Calculated properties

CaFe2O3 in Immm, No. 71 / HSE06 / unit cell volume 135.3 Å³ / number of atoms in the cell 12
Ca8La8MnFe8Ta7O48 in P1, No. 1 / r2SCAN+U / unit cell volume 997.6 Å³ / number of atoms in the cell 80
Cs2PbCl6 in P-3m1 / GGA-PBEsol / unit cell volume 280.9 Å³ / number of formula units Z 1
Fe2CoNi in R3m, No. 160 / GGA-PBE / unit cell volume (hexagonal axes) 136.4 Å³ / number of formula units Z 3
CsGa3Se5 in P21/c, No. 14 / r2SCAN+rVV10 / unit cell volume (36 atoms) 1057 Å³ / volume per atom 29.37 Å³
FeNiB2 in Pmc21 / GGA-PBEsol / unit cell volume 61.78 Å³ / number of atoms in the cell 8
Au2AsCl in R3m, No. 160 / GGA-PBEsol / unit cell volume (hexagonal axes) 276.5 Å³ / number of formula units Z 3 / volume per atom 23.04 Å³
MgBe7S5Se3 in P3m1, No. 156 / GGA-PBEsol / unit cell volume 257.8 Å³ / number of atoms in the cell 16
KInGe in P-6m2, No. 187 / r²SCAN / unit cell volume 97.78 Å³ / number of atoms in the cell 3 / volume per atom 32.59 Å³
Ca2Pd2Ga in C2/c, No. 15 / MACE-MPA-0 (machine-learned potential) / unit cell volume (Z = 4) 440.2 Å³
La2YLuO6 in P3m1, No. 156 / SevenNet-0 (machine-learned potential) / unit cell volume (Z = 1) 150.2 Å³ / volume per atom 15.02 Å³
Li2BaSnO4 in I-42m, No. 121 / SevenNet-l3i5 (machine-learned potential) / unit cell volume 234.0 Å³ / number of formula units Z 2
Ta5WMo6 in Immm, No. 71 / EAM (force field) / unit cell volume (24 atoms) 397.7 Å³
CaCuO2 in P4/mmm / GGA-PBE / unit cell volume (Z = 1) 48.49 Å³
Ru4PdSi5 in P4/mmm, No. 123 / PET-MAD-S 1.6 (machine-learned potential) / unit cell volume (10 atoms) 127.0 Å³ / volume per atom 12.70 Å³
LaI in P63/mmc / GGA-PBEsol / unit cell volume 125.1 Å³ / number of formula units Z 2
ε-FeSi in P213 / GGA-PBEsol / unit cell volume (8 atoms) 85.39 Å³ / volume per atom 10.67 Å³
CaPtN in P4/mmm, No. 123 / GGA-PBEsol / unit cell volume 48.52 Å³ / number of formula units Z 1
Y6In2O in Fm-3m, No. 225 / r²SCAN / unit cell volume (Z = 4) 909.3 Å³ / volume per atom 25.26 Å³
ordered Mg0.4Cd0.6Te in R3m, No. 160 / r²SCAN / unit cell volume (hexagonal axes) 1040 Å³ / number of atoms in the cell 30 / volume per atom 34.66 Å³
Ba2BiMnSe5 in Cmc21, No. 36 / r2SCAN+rVV10 / unit cell volume (Z = 4) 1063 Å³ / volume per atom 29.54 Å³
HfAuZn2 in F-43m, No. 216 / HSE06 / unit cell volume (Z = 4) 271.0 Å³ / volume per atom 16.94 Å³
Rb3UPu2S6 in C2/m / r2SCAN+rVV10 / unit cell volume 682.1 Å³ / number of atoms in the cell 24 / volume per atom 28.42 Å³
Ba2AlO3Cl in P4/nmm, No. 129 / GGA-PBEsol / unit cell volume (Z = 2) 234.8 Å³
ZrRuPtZn in Pmmm, No. 47 / GGA-PBEsol / unit cell volume (Z = 1) 61.22 Å³
SrZn2Ga2 in I4/mmm / r²SCAN / unit cell volume 201.2 Å³ / number of atoms in the cell 10
Cs2ZnSiTe4 in I-42m, No. 121 / HSE06 / unit cell volume 606.0 Å³ / number of formula units Z 2 / volume per atom 37.88 Å³
MgBr2 in I-42d, No. 122 / r²SCAN / unit cell volume 403.6 Å³ / number of atoms in the cell 12
Zn2SeTe in P3m1, No. 156 / HSE06 / unit cell volume 312.7 Å³ / number of formula units Z 3
W2Nb3 in Fmmm, No. 69 / PET-OMAD-S (machine-learned potential) / unit cell volume (20 atoms) 335.0 Å³
Ba3MgNb2O9 in P-3m1 / r²SCAN / unit cell volume 205.8 Å³ / number of formula units Z 1
Ag4CoAl5 in P4/mmm, No. 123 / r²SCAN / unit cell volume (Z = 1) 153.3 Å³